mBEEF predicts that the (110) facet of AgCu2 [I4/mmm] (thickness t = 3.8 Å) (remark: doubtful: it includes the strain energy of another functional's geometry) has a surface energy γ of 1.1 J/m^2.
r2SCAN gives the (331) facet of half-Heusler ZrPtSn (remark: may be polar) a surface energy γ of 1.9 J/m^2.
r2SCAN+rVV10 predicts that the (210) facet of Cs6Pb5GaBr18 [P-1] has a surface energy γ of 0.2 J/m^2.
r2SCAN predicts that the (11-23) facet of Mn3CrSe6 [R-3] (remark: perhaps lowered by a distortion) has a surface energy γ of 0.4 J/m^2.
r2SCAN+rVV10 predicts that the (111) facet of TlGeTe2 [I4/mcm] has a surface energy γ of 0.3 J/m^2.
r2SCAN+rVV10 predicts that the (100) facet of Ba2SrAs4 [Fdd2] has a surface energy γ of 0.6 J/m^2.
r2SCAN gives the (11-2) facet of LiPH2Se2 [C2/m] a surface energy γ of 0.1 J/m^2.
r2SCAN+rVV10 predicts that the (001) surface of ScTiNi [Pnma] (3.7 Å film) has a surface energy γ of 1.9 J/m^2.
r2SCAN predicts that the (010) surface of ScNbO4 [Cmcm] has a surface energy γ of 0.7 J/m^2.
r2SCAN predicts that the (100) facet of strontium carbonate (SrCO3) [Cmcm] has a surface energy γ of 0.3 J/m^2.
r2SCAN predicts that the (101) facet of YCuOTe [P4/nmm] (top layer Y, then CuO) has a surface energy γ of 0.7 J/m^2.
r2SCAN predicts that the (311) facet of HfPt2 [Fm-3m] (remark: perhaps lowered by a distortion) has a surface energy γ of 1.0 J/m^2.